Computed values

orthorhombic Ru6Al5Si (ruthenium aluminum silicide) [Cmmm, orthorhombic] by PBEsol → unit cell volume (24 atoms) 313.0 Å³
tetragonal AgTlTe2 (silver thallium telluride) [I-4m2, tetragonal] by PET-MAD-S 1.6 (machine-learned potential) → unit cell volume 235.7 Å³, number of atoms in the cell 8
cubic MgRh2Sn intermetallic [Fm-3m, cubic] by PBE → unit cell volume (Z = 4) 255.2 Å³
trigonal TlInTeO6 [P321, trigonal] by HSE06 → unit cell volume 345.1 Å³, number of atoms in the cell 27
Sr2TaP2 [P4/nmm] by r2SCAN → unit cell volume (Z = 2) 260.6 Å³
LiGeS2 [Pbam] by HSE06 → unit cell volume (Z = 4) 350.2 Å³, volume per atom 21.89 Å³
tetragonal MoNiGa intermetallic [I4mm, tetragonal] by optPBE-vdW → unit cell volume 82.00 Å³, number of atoms in the cell 6
Heusler HfRu2Sn [Fm-3m, cubic] by SOGGA11 → unit cell volume (Z = 4) 269.4 Å³